Computed values

[r²SCAN+rVV10] C15H14F2O3S (space group P-1): electron mass (at 7° from b) = 12 m_e, electron mass (at 7° from the normal to the bc plane) = 24 m_e
[r²SCAN+rVV10] C₆H₄CoN₄O₂ (space group P2₁2₁2₁): electron mass (along a) = 34 m_e
[r2SCAN] CaCuGe2O6 (space group C2/c): electron mass (at 14° from the normal to the bc plane) = 4.7 m_e, electron mass (along b) = 5.4 m_e, electron mass (at 14° from c) = 11 m_e
[r2SCAN] NaAgBe2F6 (space group C2/c): electron mass (at 15° from the normal to the ab plane) = 0.62 m_e, electron mass (along b) = 0.71 m_e, electron mass (at 15° from a) = 0.72 m_e
[r2SCAN] barium nickel hydride (Ba₂NiH₆) (space group Cmce): electron mass (along c) = 0.48 m_e, electron mass (along b) = 0.67 m_e, electron mass (along a) = 1.1 m_e
[r²SCAN+U+rVV10] lithium thallium manganese bromide (LiTl₂MnBr₅) (space group Cmc2₁): electron mass (along a) = 0.39 m_e, electron mass (along c) = 0.57 m_e, electron mass (along b) = 11 m_e
[r²SCAN+rVV10] C₁₀H₇O₅W (space group P1̄): electron mass (at 2° from [10−1]) = 1.8 m_e, electron mass (at 22° from [1−11]) = 27 m_e
[r²SCAN+U+rVV10] VH₂Cl₆ (space group C2): electron mass (along c) = 5.0 m_e
[r²SCAN+rVV10] Sr₆Si₂NH (space group P2₁/c): electron mass (at 4° from the normal to the ab plane) = 0.27 m_e, electron mass (along b) = 0.55 m_e, electron mass (at 4° from a) = 0.75 m_e
[r2SCAN] Pu₂SeF₄ (space group R3̄m): electron mass (in the ab plane) = 5.9 m_e, electron mass (along c) = 3.5 m_e
[r²SCAN+rVV10] C2H3BF4LiN (space group P21/c): electron mass (at 15° from [10−1]) = 4.0 m_e, electron mass (along b) = 11 m_e, electron mass (at 11° from [101]) = 38 m_e
[r²SCAN+rVV10] C₆H₄BrClO (space group P2₁/c): electron mass (along b) = 3.0 m_e, electron mass (along [101]) = 4.1 m_e, electron mass (at 17° from [10−1]) = 6.5 m_e